DFT-r2SCAN gives hexagonal Ti3PdPtIn3 (P-6) a μ_0M_s of 0.045 T and a spin polarization at the Fermi level of 13 %.

DFT-r2SCAN predicts that trigonal AgZnIrF6 (P-31c) has an rms displacement of F along c at 298 K of 0.167 Å and a root-mean-square displacement of fluorine perpendicular to the c axis at 298 K of 0.136 Å.

DFT-r2SCAN predicts that monoclinic RhSbO4 (P2_1/c) (for T = 600 K) has a 50% quantile of the κL-weighted phonon frequency distribution for a 100 nm grain size of 118 cm^-1 and a 90% quantile of the κL-weighted phonon frequency distribution for a 100 nm grain size of 281 cm^-1.

DFT-r2SCAN gives Zr4In5Ga2 (P2/m) a Ga-site Vzz of 3.03 ×10²¹ V/m², an EFG asymmetry parameter η at the Ga site of 0.58, a Ga NQCC (absolute value) of 12.5 MHz and a frequency of the uppermost Ga NQR line of 6.60 MHz.

r²SCAN+U gives FeIn2TeO8 (Cmmm) a d ln μ/d ln V of the magnetic moment μ of 0.80 and a bulk modulus of 161 GPa.

DFT-r2SCAN predicts that monoclinic Sr3Cu2Ge4 (C2/m) has a reflectance dip wavelength of 410 nm and a reflectance at the dip of 39 %.

r²SCAN+SOC gives tetragonal Sr2MgAg (P4mm) an enthalpy of formation of -0.09 eV per atom.

a photodiode's simulation (drift-diffusion, with HSE06's gap and carriers and r²SCAN's spectrum) gives zincblende GaAs (F-43m) (wavelength: 850, thickness: 600, diameter: 5, bias: 1.2, gap: HSE06, bands: hse06) a photodiode f_3dB of 87.74 GHz, a photodiode quantum efficiency (QE) at 850 nm of 68 %, a η × f_3dB of 59.34 GHz and a saturation current density J_sat of 33660.0 A/cm².

r²SCAN+rVV10 gives ZrGeSb (P4/nmm) a mass density of 7.54 g/cm^3, a decomposition energy ΔEd (compound minus competing phases) of 2 meV/atom, a crystal binding energy relative to isolated atoms of 4.96 eV per atom and a density of states at the Fermi level of 0.31 per eV per atom.

DFT-r2SCAN predicts that monoclinic Sr4Ta2O9 (P2_1/c) has a Ta–O nearest-neighbor distance of 1.90 Å and a Sr–O nearest-neighbor distance of 2.39 Å.

DFT-r2SCAN gives hcp Eu (P63/mmc) a europium 5d occupation number per atom of 1.4, a mean energy of the filled europium 5d states measured from the Fermi level of -0.83 eV, a europium 4f occupation number per atom of 6.9 and a mean energy of the filled europium 4f states measured from the Fermi level of -0.46 eV.

Stillinger-Weber (force field) predicts that monoclinic Zn4SeTeS2 (Cm) has a K0 of 86 GPa.

DFT-r2SCAN predicts that tetragonal Y3Co4B4N3 (I4/mmm) has a Bader partial charge averaged over Y sites of 1.93 e, a Bader partial charge averaged over Co sites of -0.19 e, a Bader partial charge averaged over B sites of 0.34 e and a Bader partial charge averaged over N sites of -2.13 e.

SevenNet-0 (machine-learned potential) predicts that tetragonal TaNiGe (P4/nmm) has a lowest zone-center optical phonon frequency (negative if imaginary) of 59.73 cm^-1.

r²SCAN with spin–orbit coupling predicts that MgTi2VO6 (R3) has a magnetic anisotropy constant K of -0.024 MJ/m³.

In the lab, Ba3Al2N4 (orthorhombic, Pnna) shows a density of 5.457 g/cm³ (single crystal, calculated from lattice parameters). DFT-r2SCAN predicts that monoclinic Ba3Al2N4 (C2/c) has an E_hull of 91 meV/atom, a crystal binding energy relative to isolated atoms of 4.64 eV per atom and a mass density of 5.51 g/cm^3.

DFT-r2SCAN predicts that orthorhombic CaRhPt (Imma) has an optical dielectric constant (real part, 633 nm) of -13 and an imaginary part of the relative permittivity at 633 nm of 20.

DFT-r2SCAN gives rhombohedral MgHfZr2 (R-3m) a N(EF) including spin-orbit coupling of 1.05 per eV per atom and a cohesive energy with SOC of 4.67 eV per atom.

DFT-r2SCAN gives Pt2Si (P-62m) a density of states N(E) averaged over approximately EF ± 0.4 eV of 0.199 states/eV per atom.

DFT-r2SCAN predicts that tetragonal BaAg2Al6 (P4/mmm) has a reflectance dip wavelength of 660 nm and a reflectance at the dip of 72 %.

r²SCAN+rVV10 and r²SCAN predicts that Ga3AsTe2Se (Cm) (remark: signs depend on the cell's orientation) has a d11 coefficient of 2.0 pC/N, a d12 coefficient of 0.5 pC/N, a d13 coefficient of 0.1 pC/N, a d15 coefficient of 5.8 pC/N, a d24 coefficient of 3.8 pC/N and a d26 coefficient of 3.7 pC/N.

r²SCAN with HSE06 band edges predicts that Tb on Pd's site in ZnPdF6 (R-3) (remark: further charges may be stable; 4f levels left out) has a (1-/0) thermodynamic transition level above the valence band edge of 1.13 eV and a (1-/0) thermodynamic transition level below the conduction band edge of 2.74 eV.

r²SCAN+U gives VMoF6 (R-3) an elastic shear modulus of 28.3 GPa, a Young's modulus E of 65.0 GPa, a Poisson's coefficient ν of 0.15, a mass density of 4.10 g/cm^3, a bulk modulus of 26.8 GPa and a universal anisotropy index (5G_V/GR + KV/KR − 6) of 5.0.

DFT-r2SCAN predicts that trigonal Ta2Nb2S7Se (P3m1) (remark: doubtful: it includes the strain energy of another functional's geometry) has an enthalpy of formation of -1.16 eV per atom.